Simulation summary

Within DFT (PBE), Ca1 O6 Sr1 Ti2 (P4/mmm) is found to have a conventional cell volume of 119.9 Å³ and a number of atoms in the cell of 10.

Cs2Pb(SO4)2 (R-3m) was studied in DFT (r2SCAN), where its conventional cell volume (hexagonal axes, 39 atoms) equals 655.6 Å³.

Bi2 Ni1 S5 (P2/m) was studied in r2SCAN+rVV10, where its volume of the conventional unit cell equals 1838 Å³, its number of atoms in the cell equals 80 and its volume per atom equals 22.98 Å³.

Within EAM (force field), γ-TiAl (P4/mmm) is found to have a volume of the conventional unit cell (2 atoms) of 33.46 Å³ and a volume per atom of 16.73 Å³.